Simulation summary

Cu₅Ga (P-62m) / r²SCAN / unscreened Drude plasma energy: 8.00 eV / minimum unscreened ħω_p over polarizations: 7.48 eV / lowest plasmon energy: 13.07 eV / plasmonic figure of merit −ε′/ε″ at 633 nm: 2.2 / solar energy absorption of an opaque layer: 22 % / daylight transmission at 10 nm thickness: 37 %
Pd₈AgGa₂(110) surface (C2/m), 3.8 Å film / PBEsol / surface energy: 1.8 J/m^2
lithium nitrate (LiNO₃) (R-3c), conduction electrons / HSE06+SOC / peak thermoelectric power factor per relaxation time at 300 K: 12 ×10¹⁰ W/(m K² s) / peak thermoelectric power factor per relaxation time at 600 K: 26 ×10¹⁰ W/(m K² s) / peak thermoelectric power factor per relaxation time at 900 K: 34 ×10¹⁰ W/(m K² s)
K₃Ag₂ (C2/c) / revTPSS / magnetic moment per atom: 0.0 μB per atom